Simulation summary

[HSE06] trigonal LaTiSbO6 (P312, no. 149): computed least direct gap = 4.84 eV, computed band gap with spin-orbit coupling = 4.68 eV, computed least direct gap with spin-orbit coupling = 4.82 eV
[r²SCAN with HSE06 band edges] MgScGaO4 (Imma), interstitial H, in the growth that favours it most: formation energy with Fermi level in mid gap = 0.59 eV
[r²SCAN] (010)-oriented orthorhombic Ti6WAl5 surface (Cmmm, no. 65), 12.3 Å thin film: density of states within about 0.2 eV of the Fermi level = 0.990 states/eV per atom
[r²SCAN] tetragonal Sc3PtGa2 (P4/mmm, no. 123): nearest neighbours (Sc–Pt) = 2.84 Å, nearest neighbours (Sc–Ga) = 2.89 Å
[r²SCAN] orthorhombic ZrAuAl2 (Cmcm, no. 63): states at the Fermi level = 0.58 per eV per atom
[r²SCAN+rVV10] triclinic Cs4PdAs2S8 (P-1, no. 2): energy above hull = 0.0 meV/atom, cohesive energy = 3.44 eV/atom, density = 3.74 g/cm³
[r²SCAN] monoclinic Sc4AsTe2Se (P2/m, no. 10): mean Bader charge (Sc) = 1.58 e, mean Bader charge (As) = -1.99 e, mean Bader charge (Te) = -1.35 e, mean Bader charge (Se) = -1.61 e
[r²SCAN] La2CuZnAs2O2 (P-4m2), at 600 K: median speed (heat carriers along the worst direction) = 1.7 km/s, median lifetime (heat carriers along the worst direction) = 12 ps
[r²SCAN] monoclinic LaIrIn (C2/m, no. 12), 193Ir Mössbauer effect: isomer shift against Ir metal (Ir) = 0.87 mm/s
[r²SCAN] monoclinic KNa4SbO5 (C2/m, no. 12): distance to the next valence band = 0.10 eV
[PBEsol] monoclinic SrGa4O7 (C2/c, no. 15), point defect Sn_{Ga} (site 1 of 2), sublattice concentration 1/8: substitution energy = 2.18 eV
[r²SCAN] monoclinic Ca2Co2CP2 (C2/m, no. 12): mean Bader basin volume (Ca) = 12.8 Å³, mean Bader basin volume (Co) = 12.1 Å³, mean Bader basin volume (C) = 13.7 Å³, mean Bader basin volume (P) = 22.6 Å³
[HSE06] (110)-oriented cubic MgRuCoGe surface (F-43m, no. 216), 6.3 Å thin film: spin polarisation near the Fermi level = -0.75 %, largest spin moment on one atom = 1.814 μB
[r²SCAN + spin-orbit coupling] Pt3In7 (Im-3m), electrons (remark: The undoped crystal's own electrons and holes change the coefficient by 10 μV/K or more up to 10²¹ per cm³ at 300 K, up to 10²¹ at 600 K and up to 10²¹ at 900 K, and the second set's often at heavier doping and lower temperature too. Those values, of which some even have their sign reversed, hang on the overlap, and on giving electrons and holes the same relaxation time. HSE06 gives these bands no gap): highest power factor over relaxation time (300 K) = 0.065 ×10¹⁰ W/(m K² s), highest power factor over relaxation time (600 K) = 0.13 ×10¹⁰ W/(m K² s), highest power factor over relaxation time (900 K) = 0.15 ×10¹⁰ W/(m K² s)
[HSE06] (001)-oriented orthorhombic Np surface, 5.9 Å thin film (remark: doubtful: it includes the strain energy of another functional's geometry): surface energy = 2.11 J/m²
[r²SCAN] monoclinic Ba2PtCu (P21/m, no. 11): plasma frequency = 3.22 eV, rms Fermi velocity = 4.57 ×10⁵ m/s, resistivity times mean free path = 23.0 ×10⁻¹⁶ Ω m², lowest plasma frequency = 2.71 eV, highest plasma frequency = 3.66 eV, resistivity times mean free path along best axis = 19.3 ×10⁻¹⁶ Ω m²
[HSEsol] monoclinic CdZnGa3As3S2 (Cm, no. 8): magnetic moment = 0.00 μB per atom
[BEEF-vdW] monoclinic PbCdSn2Se4 (P2/m, no. 10): volume = 28.3 Å³ per atom
[DD-RSH-CAM] tetragonal Ba3Hf2O7 (I4/mmm, no. 139), point defect K_{Ba}, 4e Wyckoff site, (x, y, z) = (0, 0, 0.19): transition level above valence band (+1/0) = 1.36 eV, transition level below conduction band (+1/0) = 5.05 eV, transition level above valence band (0/-1) = 1.64 eV, transition level below conduction band (0/-1) = 4.77 eV
[r²SCAN+rVV10] monoclinic As2S5 (C2/c, no. 15): gap slope with pressure = -137 meV/GPa, computed gap slope with log volume = 1.77 eV, computed least direct gap slope with log volume = 0.52 eV, hydrostatic bulk modulus = 12.9 GPa
[r²SCAN] orthorhombic Ba6Ti5OS15 (C2221, no. 20): electronic permittivity = 7.72, ionic permittivity = 37.7, refractive index = 2.78, birefringence = 0.190, reflectance below the gap = 0.222, electronic polarisability = 105 Å³ per formula unit
[r²SCAN] cubic K4CaU3O12 (Im-3m, no. 229) (remark: has imaginary modes; without LO-TO splitting): highest zone-center phonon = 794 cm⁻¹
[G₀W₀@r²SCAN] orthorhombic TaTe3 (Cmcm, no. 63): lifetime of electrons at 2 eV by G0W0 = 8.2 fs, inelastic mean free path of electrons at 2 eV by G0W0 = 2.9 nm, inelastic mean free path of electrons at 5 eV by G0W0 = 0.9 nm, lifetime of holes at 2 eV by G0W0 = 5.5 fs, inelastic mean free path of holes at 2 eV by G0W0 = 1.7 nm
[r²SCAN+rVV10] monoclinic Rb3MnNp2Te6 (C2/m, no. 12): plasma frequency = 0.95 eV, rms Fermi velocity = 2.44 ×10⁵ m/s, resistivity times mean free path = 149 ×10⁻¹⁶ Ω m², lowest plasma frequency = 0.10 eV, highest plasma frequency = 1.17 eV, resistivity times mean free path along best axis = 98.1 ×10⁻¹⁶ Ω m²